Calculated properties

According to r²SCAN, BaIr2O6 [P21/m] (remark: the magnetic order is undecided) has a magnetization M of 0.00 μ_B/atom.
According to r2SCAN+U, ZnAlCrO4 [Imma] has an elastic stiffness constant C11 of 344 GPa, an elastic stiffness constant C12 of 106 GPa, an elastic stiffness constant C13 of 153 GPa, an elastic stiffness constant C22 of 333 GPa, an elastic stiffness constant C23 of 171 GPa and an elastic stiffness constant C33 of 307 GPa.
At the r²SCAN level, Sc8PTe4S3 [R-3m] shows a DOS at E_F with SOC of 0.36 per eV per atom.
According to r2SCAN+U shifted to the HSE06 gap, MgFe2SbO6 [P1] has a RI at 589 nm (vibration direction 42° from a) of 2.20, a refractive index n at 27° from [010] (λ = 589 nm) of 2.23 and a RI at 589 nm (vibration direction 52° from a) of 2.25.
At the r2SCAN+rVV10 level, NiInZrTe3 [P21/m] shows a shortest Ni–Te bond length of 2.54 angstrom, a shortest Zr–Te bond length of 2.82 angstrom and a shortest In–Te bond length of 3.20 angstrom.
At the r2SCAN+rVV10 level, the tetragonal TiAlN2 (001) [rock salt (100)]/orthorhombic GdAlO3 (100) interface (remark: this method failed a lab check: work of separation) shows a work of separation per unit area of 1.74 J/m².
According to GGA-PBEsol, Pd5Ni7 [Cmmm] (on the lattice of Co5Ni7) has a magnetization M of 0.49 μ_B/atom.
According to HSE06, CaNbSbO6 [Cm] has a calculated band gap E_g of 4.60 eV.